DFT results

Within DFT-PBE, Ge2Sb4Te5 (R-3m) is found to have a conventional cell volume (hexagonal axes) of 1023 Å³ and a number of formula units Z of 3. Within DFT (LDA), trigonal Zn$_4$S$_2$SeTe (P3m1, #156) is found to have a conventional cell volume of 169.6 Å³, a number of atoms in the cell of 8 and a volume per atom of 21.21 Å³. monoclinic Rb$_2$PbHfSe$_4$ (P2/m, #10) was studied in DFT-r2SCAN, where its conventional cell volume equals 243.8 Å³ and its number of formula units Z equals 1. Within DFT-PBEsol, rhombohedral In$_3$GaAlSb$_5$ (R3m, #160) is found to have a conventional cell volume (hexagonal axes) of 970.2 Å³ and a number of atoms in the cell of 30. Within DFT-r2SCAN, ScSnF5 (Immm) is found to have a conventional cell volume (Z = 2) of 242.8 Å³ and a volume per atom of 17.34 Å³. Within AM05, monoclinic Al$_5$Ga$_3$As$_4$Sb$_4$ (Pm, #6) is found to have a conventional cell volume of 422.2 Å³, a number of formula units Z of 1 and a volume per atom of 26.39 Å³. Within DFT-r2SCAN, B4CrTm (Pbam) is found to have a conventional cell volume of 229.2 Å³ and a number of formula units Z of 4. Within MACE-MPA-0 (machine-learned potential), NbSiC2 (P63mc) is found to have a conventional cell volume of 197.1 Å³ and a number of atoms in the cell of 16.